Computed values

formula & symmetry & system & method & bulk elastic modulus [GPa] & experimental value \\
\hline
lithium fluoride & - & at 15 GPa & PBEsol & 134 & LiF (NaCl structure, Fm-3m) at ambient pressure: bulk modulus = 66.51 GPa (ultrasonic) \\
In$_{2}$Au$_{7}$Pt & #38 & no spin & r2SCAN & 141 & - \\
Eu$_{2}$IBrF$_{2}$ & #99 & - & r2SCAN+rVV10 & 37 & - \\
ReFeTi$_{2}$ & #123 & - & PET-OMAD-S (machine-learned potential) & 201 & - \\